Calculated properties

Calculations on PtMn (Pm-3m) with BEEF-vdW (remark: not the ground state) yield a conventional cell volume of 31.17 Å³ and a number of atoms in the cell of 2.
Calculations on Nb3Ga4 (Immm) with DFT-HSE06 yield a conventional cell volume of 228.3 Å³, a number of atoms in the cell of 14 and a volume per atom of 16.31 Å³.
Calculations on Ba4AsBr5 (Immm) with DFT-r2SCAN yield a conventional cell volume (20 atoms) of 813.1 Å³ and a volume per atom of 40.65 Å³.
With PET-OMat-S (machine-learned potential), we obtain for Ba3Sr3Mn2N6 (P-6) a conventional cell volume of 309.8 Å³ and a number of formula units Z of 1.
With DFT-PBE, we obtain for Mn2FeNi9 (P4/mmm) a conventional cell volume of 135.5 Å³ and a number of formula units Z of 1.
With DFT-r2SCAN, we obtain for RhO2H (Pnnm) a conventional cell volume (Z = 2) of 65.36 Å³ and a volume per atom of 8.170 Å³.
With DFT-PBE, we obtain for TaMo3N4 (P-3m1) a conventional cell volume (Z = 1) of 82.12 Å³.
Calculations on ScPtP (P63mc) with r2SCAN+rVV10 yield a conventional cell volume of 100.6 Å³, a number of atoms in the cell of 6 and a volume per atom of 16.76 Å³.
With r2SCAN+rVV10, we obtain for SbAsP2 (Cm) a conventional cell volume (8 atoms) of 187.2 Å³.
Calculations on Ba2NdInS5 (Cmc2_1) with r2SCAN+rVV10 yield a conventional cell volume (Z = 4) of 979.2 Å³.
With DFT-r2SCAN, we obtain for LaPt3In3 (P63/m) a conventional cell volume (14 atoms) of 323.3 Å³.
With rigid-ion Morse (force field), we obtain for CaSiO3 (Cmcm) a conventional cell volume of 197.4 Å³ and a number of atoms in the cell of 20.
With DFT-r2SCAN, we obtain for Ni (Im-3m) a conventional cell volume of 21.23 Å³ and a number of atoms in the cell of 2.
Calculations on Ag2CdGeS2Te2 (Fmm2) with PET-OMat-S (machine-learned potential) yield a conventional cell volume of 900.6 Å³ and a number of formula units Z of 4.
Calculations on NbRuAs (P-62m) with DFT-r2SCAN yield a conventional cell volume (9 atoms) of 138.3 Å³.
Calculations on Hg2Zn3SSe4 (R3m) with PBEsol+D3(BJ) yield a conventional cell volume (hexagonal axes) of 702.1 Å³ and a number of formula units Z of 3.
Calculations on Pb3HgS4 (Pmm2) with PET-OMat-S (machine-learned potential) yield a conventional cell volume (Z = 1) of 212.2 Å³.
With r2SCAN+D3(BJ)-ATM, we obtain for KRb3AuICl2 (Pm) a conventional cell volume of 310.2 Å³, a number of formula units Z of 1 and a volume per atom of 38.77 Å³.
Calculations on Ta4Si2CN (P-3m1) with TPSS yield a conventional cell volume (Z = 1) of 109.2 Å³.
With PET-MAD-S 1.6 (machine-learned potential), we obtain for Na2CuScF6 (Fm-3m) a conventional cell volume of 562.5 Å³ and a number of atoms in the cell of 40.
Calculations on ReCoCuPb (F-43m) with MACE-MPA-0 (machine-learned potential) yield a conventional cell volume (16 atoms) of 240.9 Å³ and a volume per atom of 15.05 Å³.
With DFT-PBEsol, we obtain for V2CrMn3 (R-3m) a conventional cell volume (hexagonal axes, 18 atoms) of 208.4 Å³.
Calculations on Cd4STe3 (Pmm2) with DFT-PBEsol yield a conventional cell volume of 252.2 Å³ and a number of formula units Z of 1.
Calculations on LuCoNi (Imma) with DFT-r2SCAN yield a conventional cell volume (Z = 4) of 173.6 Å³.
Calculations on MgZnSi2P4 (I-4) with DFT-r2SCAN yield a conventional cell volume of 318.4 Å³, a number of formula units Z of 2 and a volume per atom of 19.90 Å³.
Calculations on BiSbTe3 (R3m) with HSE06+D3 yield a conventional cell volume (hexagonal axes) of 470.9 Å³ and a number of atoms in the cell of 15.
With r2SCANh+SOC, we obtain for NaCd2GaO4 (I-42m) a conventional cell volume (Z = 2) of 230.7 Å³.
With DFT-PBEsol, we obtain for inverse perovskite Ba3SiO a conventional cell volume of 591.9 Å³, a number of atoms in the cell of 20 and a volume per atom of 29.60 Å³.
With DFT-r2SCAN, we obtain for TiCrAs (P-62m) a conventional cell volume (Z = 3) of 134.4 Å³ and a volume per atom of 14.93 Å³.
With DFT-r2SCAN, we obtain for Sc3Rh2Cu (P2/m) a conventional cell volume of 100.8 Å³, a number of formula units Z of 1 and a volume per atom of 16.80 Å³.
Calculations on Li2TlPb (Fm-3m) with DFT-PBE yield a conventional cell volume (Z = 4) of 350.5 Å³.
With r2SCAN+rVV10, we obtain for Li2Si5O11 (C2) a conventional cell volume (Z = 4) of 969.1 Å³.